With r2SCAN+rVV10, we obtain for CsLa2CuSe4 (Cmcm) a mean on-site force constant Φ_ii of Cs of 38 N/m, a mean on-site force constant Φ_ii of La of 115 N/m, a mean on-site force constant Φ_ii of Cu of 47 N/m and a mean on-site force constant Φ_ii of Se of 88 N/m. Calculations on lithium hexafluorohafnate (Li2HfF6) (P-31m, trigonal) with r²SCAN yield a mean on-site force constant Φ_ii of Li of 54 N/m, a mean on-site force constant Φ_ii of Hf of 486 N/m and a mean on-site force constant Φ_ii of F of 126 N/m. Calculations on wolframite-type scandium tantalate with r²SCAN yield a mean on-site force constant Φ_ii of Sc of 229 N/m, a mean on-site force constant Φ_ii of Ta of 532 N/m and a mean on-site force constant Φ_ii of O of 230 N/m. With r²SCAN, we obtain for Sr2Mn2OSe2F2 (I4/mmm, tetragonal) a mean on-site force constant Φ_ii of Sr of 97 N/m, a mean on-site force constant Φ_ii of Mn of 95 N/m, a mean on-site force constant Φ_ii of O of 127 N/m, a mean on-site force constant Φ_ii of Se of 82 N/m and a mean on-site force constant Φ_ii of F of 74 N/m. Calculations on Sn(SCN)F (Pnma) with r2SCAN+rVV10 yield a mean on-site force constant Φ_ii of Sn of 115 N/m, a mean on-site force constant Φ_ii of C of 754 N/m, a mean on-site force constant Φ_ii of N of 605 N/m, a mean on-site force constant Φ_ii of S of 224 N/m and a mean on-site force constant Φ_ii of F of 71 N/m. With r2SCAN+rVV10, we obtain for TlCu(CO3)(OH) (P63/m) a mean on-site force constant Φ_ii of Tl of 51 N/m, a mean on-site force constant Φ_ii of Cu of 238 N/m, a mean on-site force constant Φ_ii of H of 284 N/m, a mean on-site force constant Φ_ii of C of 838 N/m and a mean on-site force constant Φ_ii of O of 392 N/m. With r²SCAN, we obtain for the erbium copper antimonide Er3Cu3Sb4 (I-43d, cubic) a mean on-site force constant Φ_ii of Er of 88 N/m, a mean on-site force constant Φ_ii of Cu of 102 N/m and a mean on-site force constant Φ_ii of Sb of 127 N/m. With r²SCAN, we obtain for niobium diantimonide (NbSb2) (C2/m, monoclinic) a mean on-site force constant Φ_ii of Nb of 213 N/m and a mean on-site force constant Φ_ii of Sb of 145 N/m.